Sr$_{2}$BN$_{2}$I (P2$_{1}$/m), at T = 600 K
functional: DFT-r2SCAN
frequency below which phonons contribute 50% of κ$_{L}$ in 100 nm grains: 48 cm⁻¹

RhSiTe$_{3}$ (R$\bar{3}$), at T = 600 K
functional: r2SCAN+rVV10
frequency below which phonons contribute 50% of κ$_{L}$ in 100 nm grains: 48 cm⁻¹
frequency below which phonons contribute 90% of κ$_{L}$ in 100 nm grains: 90 cm⁻¹

Ba2GeSe2S2 (P21/m), at 600 K
functional: r2SCAN+rVV10
frequency below which phonons contribute 50% of κ$_{L}$ in 100 nm grains: 35 cm⁻¹
frequency below which phonons contribute 90% of κ$_{L}$ in 100 nm grains: 95 cm⁻¹

Ga2Se2S (Cc), at 600 K
functional: DFT-r2SCAN
frequency below which phonons contribute 50% of κ$_{L}$ in 100 nm grains: 47 cm⁻¹
frequency below which phonons contribute 90% of κ$_{L}$ in 100 nm grains: 87 cm⁻¹

Ca$_{2}$SiSe$_{4}$ (Pnma), at T = 600 K
functional: r2SCAN+rVV10
frequency below which phonons contribute 50% of κ$_{L}$ in 100 nm grains: 42 cm⁻¹
frequency below which phonons contribute 90% of κ$_{L}$ in 100 nm grains: 121 cm⁻¹

Bi$_{2}$CoRuO$_{8}$ (Cmmm), at T = 600 K
functional: r2SCAN+U
frequency below which phonons contribute 50% of κ$_{L}$ in 100 nm grains: 85 cm⁻¹
frequency below which phonons contribute 90% of κ$_{L}$ in 100 nm grains: 192 cm⁻¹

AgAlCr4S8 (F-43m), at 600 K
functional: DFT-r2SCAN
frequency below which phonons contribute 50% of κ$_{L}$ in 100 nm grains: 60 cm⁻¹
frequency below which phonons contribute 90% of κ$_{L}$ in 100 nm grains: 207 cm⁻¹

La$_{4}$MnSi$_{3}$O$_{13}$ (P6$_{3}$), at T = 600 K
functional: r2SCAN+U
frequency below which phonons contribute 50% of κ$_{L}$ in 100 nm grains: 55 cm⁻¹
frequency below which phonons contribute 90% of κ$_{L}$ in 100 nm grains: 392 cm⁻¹

NiIr2F9 (P321), at 300 K
functional: r2SCAN+U
frequency below which phonons contribute 50% of κ$_{L}$ in 100 nm grains: 53 cm⁻¹
frequency below which phonons contribute 90% of κ$_{L}$ in 100 nm grains: 126 cm⁻¹

orthorhombic antiperovskite Ca$_{3}$PN, at T = 600 K
functional: DFT-r2SCAN
frequency below which phonons contribute 50% of κ$_{L}$ in 100 nm grains: 92 cm⁻¹
frequency below which phonons contribute 90% of κ$_{L}$ in 100 nm grains: 374 cm⁻¹

Y$_{2}$SiO$_{5}$ (P2$_{1}$/c), at T = 300 K
functional: DFT-r2SCAN
frequency below which phonons contribute 50% of κ$_{L}$ in 100 nm grains: 82 cm⁻¹
frequency below which phonons contribute 90% of κ$_{L}$ in 100 nm grains: 300 cm⁻¹

Mg$_{2}$NiO$_{3}$ (Immm), at T = 300 K
functional: r2SCAN+U
frequency below which phonons contribute 50% of κ$_{L}$ in 100 nm grains: 174 cm⁻¹
frequency below which phonons contribute 90% of κ$_{L}$ in 100 nm grains: 400 cm⁻¹

LiSrBi (Pnma), at 600 K
functional: r2SCAN+rVV10
frequency below which phonons contribute 50% of κ$_{L}$ in 100 nm grains: 46 cm⁻¹
frequency below which phonons contribute 90% of κ$_{L}$ in 100 nm grains: 76 cm⁻¹

urusovite (CuAlO(AsO$_{4}$)), at T = 600 K
functional: DFT-r2SCAN
frequency below which phonons contribute 50% of κ$_{L}$ in 100 nm grains: 63 cm⁻¹
frequency below which phonons contribute 90% of κ$_{L}$ in 100 nm grains: 244 cm⁻¹

TaFeRuGa (F$\bar{4}$3m), at T = 300 K
functional: DFT-r2SCAN
frequency below which phonons contribute 50% of κ$_{L}$ in 100 nm grains: 118 cm⁻¹
frequency below which phonons contribute 90% of κ$_{L}$ in 100 nm grains: 221 cm⁻¹

Be$_{2}$SnSiP$_{4}$ (I$\bar{4}$), at T = 300 K
functional: DFT-r2SCAN
frequency below which phonons contribute 50% of κ$_{L}$ in 100 nm grains: 105 cm⁻¹
frequency below which phonons contribute 90% of κ$_{L}$ in 100 nm grains: 250 cm⁻¹